DFT results

At the r2SCAN level, LaRhSi₂ (#63) shows a ρλ along the worst axis of 36.6 ×10⁻¹⁶ Ω m².
At the r2SCAN+U level, Cu₃O₈P₂ (#14) shows a Cu 3d orbital occupancy per atom of 9.2, a barycentre of the filled part of the Cu 3d band referenced to the valence band edge Ev of -3.47 eV, a P 3p orbital occupancy per atom of 1.0, a barycentre of the filled part of the P 3p band referenced to the valence band edge Ev of -5.46 eV, an O 2p orbital occupancy per atom of 5.1 and a barycentre of the filled part of the O 2p band referenced to the valence band edge Ev of -3.27 eV.